Simulation summary

Compound, Space group, Theory, Remark, Energy of formation [eV per atom], experiment
cobalt(II) sulfide (CoS), P-3m1, r2SCAN+rVV10, -, -0.35, CoS (P63/mmc): formation enthalpy = -80.8 kJ/mol (298 K)
CdAlInSe4, I-4, rSCAN, doubtful: it includes the strain energy of another functional's geometry, -0.85, -